Calculations on Sr4Co3O10 (space group No. 14) with DFT-r2SCAN yield a unit cell volume of 416.2 Å³, a number of atoms in the cell of 34 and a volume per atom of 12.24 Å³.